Calculated properties

With r²SCAN, we obtain for orthorhombic CaAg₂Sb₂ in Cmcm a width of the hyperbolic region of 0.00 eV and a mean imaginary dielectric constant ε₂ due to interband transitions at wavelengths of 800 to 2500 nm of 22.